| Formula | Symmetry | Functional | Plasma frequency [eV] | Rms Fermi velocity [×10⁵ m/s] | Resistivity times mean free path [×10⁻¹⁶ Ω m²] | Lowest plasma frequency [eV] | Highest plasma frequency [eV] | Resistivity times mean free path along best axis [×10⁻¹⁶ Ω m²] |
|---|---|---|---|---|---|---|---|---|
| V2W3Cr | Cmmm | r²SCAN | 6.38 | 6.91 | 8.98 | 5.97 | 6.73 | 8.13 |
| Ta<sub>2</sub>Cu | I4/mmm, No. 139 | r²SCAN | 6.22 | 5.75 | 7.81 | 4.59 | 6.89 | 6.28 |
| NbCuGa | P21/m | r²SCAN | 3.89 | 4.63 | 16.2 | 3.38 | 4.22 | 13.8 |
| Ba<sub>2</sub>AlS<sub>4</sub> | P2<sub>1</sub>/m, No. 11 | r2SCAN+rVV10 | 2.93 | 10.4 | 59.6 | 0.07 | 5.07 | 19.9 |
| cerium | Cmcm, No. 63 | r²SCAN | 4.54 | 3.17 | 8.54 | 4.19 | 5.00 | 7.01 |
| Mg5Pd4Pt | P4/mmm | r²SCAN | 6.67 | 9.62 | 11.1 | 5.27 | 7.27 | 9.21 |
| YPd<sub>4</sub>CuSn<sub>2</sub> | R-3m, No. 166 | r²SCAN | 5.18 | 6.43 | 12.4 | 3.74 | 5.77 | 10.3 |
| cobalt distannide | C2/m, No. 12 | r²SCAN | 3.84 | 4.44 | 15.4 | 2.93 | 4.24 | 12.3 |
| CsTl<sub>4</sub>Sb<sub>2</sub> | Cmmm, No. 65 | r2SCAN+rVV10 | 2.89 | 6.16 | 38.6 | 2.50 | 3.14 | 33.5 |
| NbCrGaC | P-3m1, No. 164 | r²SCAN | 2.93 | 3.42 | 20.8 | 1.02 | 3.51 | 14.5 |
| Mg<sub>4</sub>Pd<sub>15</sub>Bi | P4/mmm, No. 123 | r²SCAN | 3.86 | 3.42 | 14.6 | 3.48 | 4.03 | 13.1 |
| Ba2Pd4AuGa3 | P-4m2 | r²SCAN | 4.20 | 5.54 | 16.4 | 2.91 | 4.72 | 13.1 |